DFT results

Fr2PtH4 in I4/mmm, #139 was studied in r2SCAN+rVV10 shifted to the HSE06 gap, where its RI at 589 nm (polarization ⊥ c) equals 1.88 and its refractive index along the c axis at 589 nm equals 1.90.